r²SCAN+U predicts that YbMn<sub>4</sub>Cm<sub>3</sub>O<sub>12</sub> in Pm has a net magnetic moment of 6 μB per formula unit, a magnetisation μ<sub>0M</sub> of 0.30 T and a spin polarisation at the Fermi level of -100 %.

r²SCAN predicts that LaAcO2(O2) in Cm has a m<sub>h</sub>* along b of 2.4 m_0, a hole eff. mass (3° from [10−1]) of 2.4 m_0 and a hole eff. mass (4° from [101]) of 9.9 m_0.

r²SCAN+U+rVV10 gives Cl<sub>6</sub>Fr<sub>2</sub>MoNa in Fm-3m a volume per atom of 28.5 Å³ per atom.

r²SCAN + SOC predicts that CuNaO in I4/mmm (remark: The holes are so heavy that they may hop rather than move in bands, which the calculation assumes) has a thermopower S (undoped, T = 900 K) of -847 μV K⁻¹.

r²SCAN+rVV10 gives AsCaSbSrZn in Cmc2<sub>1</sub> an rms atomic displacement of strontium per Cartesian direction at 298 K of 0.114 Å, an rms atomic displacement of calcium per Cartesian direction at 298 K of 0.104 Å, an rms atomic displacement of zinc per Cartesian direction at 298 K of 0.110 Å, an rms atomic displacement of antimony per Cartesian direction at 298 K of 0.093 Å and an rms atomic displacement of arsenic per Cartesian direction at 298 K of 0.102 Å.

r²SCAN+rVV10 gives BiFeInTe<sub>4</sub> in Pc a heat of formation of -0.23 eV/atom.

r²SCAN predicts that CuHfPt in I4mm has an intraband plasma frequency of 4.51 eV, a root-mean-square Fermi velocity of 6.21 ×10⁵ m/s, a resistivity–mean free path product (ρλ) of 15.6 ×10⁻¹⁶ Ω m², a smallest intraband plasma frequency of 4.09 eV, a highest plasma frequency ω<sub>p</sub> in any direction of 4.70 eV and a ρλ along the most favorable axis of 14.5 ×10⁻¹⁶ Ω m².

r²SCAN predicts that Ni<sub>3</sub>Sc<sub>2</sub>Ti in Immm has a L* of 75, a CIELAB a* (+ red, − green) of 4, a b* value of 1 and a C* of 4.

r²SCAN+SOC gives the (110) facet of RhRuTiZn in F-43m (6.4 Å thin film) a work function Φ of 4.61 eV.

r²SCAN+rVV10 predicts that Pb5Bi4 in C2/m has a heat of formation of 0.06 eV/atom.

HSE06 predicts that BaAs in P-62m has a calculated band gap E<sub>g</sub> of 0.98 eV.

r²SCAN gives FO<sub>4</sub>RhS in P-1 a hull distance of 0.0 meV atom⁻¹, an E<sub>coh</sub> of 4.28 eV/atom and a D<sub>calc</sub> of 4.43 g/cm³.